Calculated properties

- hexagonal NiBaO3 in P63mc, +3% axial strain in the [11-20] direction: HSE06+BSE energy of the lowest bright exciton 2.839 eV
- tetragonal PdRbCsH4 in I-4m2: HSE06+BSE energy of the lowest bright exciton 2.652 eV